First-principles data

r2SCAN meta-GGA gives cubic MnFeSi<sub>2</sub> (Fm-3m, #225) a total spin moment per formula unit of 0.5 μB.